Calculated properties

[r²SCAN+rVV10] Y2MgH8 (I4/mmm): unit cell volume = 189.4 Å³, number of formula units Z = 2
[DFT-PBEsol] BaCu6As2 (P4/mmm): unit cell volume (9 atoms) = 148.9 Å³
[DFT-r2SCAN] Ni5CoPd3Pt (Pmm2, No. 25): unit cell volume (10 atoms) = 125.2 Å³
[DFT-HSE06] YLaAl2Si2 (P-3m1): unit cell volume = 128.5 Å³, number of formula units Z = 1, volume per atom = 21.42 Å³
[DFT-r2SCAN] Sc8As3Se4 (C2/m, No. 12): unit cell volume = 635.4 Å³, number of atoms in the cell = 30, volume per atom = 21.18 Å³
[DFT-PBEsol] BaBi2O4 (C2/m, No. 12): unit cell volume = 289.9 Å³, number of formula units Z = 2, volume per atom = 20.71 Å³
[DFT (LDA)] wurtzite CdS (P6_3mc, No. 186): unit cell volume (4 atoms) = 95.07 Å³
[DFT-r2SCAN] LiPt6B (R-3, No. 148): unit cell volume (hexagonal axes) = 341.5 Å³, number of formula units Z = 3
[DFT-r2SCAN] MgZr3Pd12 (P4/mmm): unit cell volume = 253.1 Å³, number of atoms in the cell = 16
[r²SCAN+U] Sr12Fe7WO28 (P4mm, No. 99): unit cell volume (48 atoms) = 613.0 Å³
[DFT-r2SCAN] D03 Mg3Pr: unit cell volume = 414.5 Å³, number of atoms in the cell = 16, volume per atom = 25.90 Å³
[DFT-PBEsol] Cr2FeAl (Immm, No. 71): unit cell volume (Z = 2) = 90.05 Å³